Computed values

With r2SCAN, we obtain for tetragonal ordered In0.5Al0.5P (space group No. 122) (under biaxial strain of +3% in the (001) plane) a cell volume per atom of 24 Å³ per atom.

Calculations on the (100) surface of SrCuGaN (space group P4/nmm) (7.5 Å film) with r2SCAN (remark: doubtful) yield a DOS within ~0.2 eV of EF of 0.245 states/eV per atom.